Computed values

Formula	Space group	Method	Remark	ΔH_f [eV/atom]	measured
monoclinic Ga1 Pt3 Sr3	C2/m, monoclinic	r2SCAN	-	-0.9	-
cubic Hf1 S2	Fd-3m, cubic	PET-OMAD-S (machine-learned potential)	-	-1.6	-
scheelite-type ZrGeO4	-	HSE06+D3	-	-2.7	-
orthorhombic Mg5 S3 Te2	Immm, orthorhombic	r2SCAN	-	-1.3	-
SnC6Si	Amm2	LDA	doubtful: it includes the strain energy of another functional's geometry	0.8	-
monoclinic Al3 In2 Sb7 Sc2	Cm, monoclinic	LDA	doubtful: it includes the strain energy of another functional's geometry	-0.2	-
tetragonal Mg1 Zn2 Zr1	P4/mmm, tetragonal	vdW-DF-cx	doubtful: it includes the strain energy of another functional's geometry	-0.2	-
tetragonal KHF2	-	HSE06	-	-2.4	formation enthalpy -927.7 kJ/mol, or -2.404 eV/atom (298.15 K)